Calculated properties

| crystal | symmetry | method | mean distance from Ni to its 4 nearest neighbours [Å] |
|---|---|---|---|
| Ni$_{2}$CuTa$_{4}$ | Cmmm, #65 | r²SCAN | 2.442 |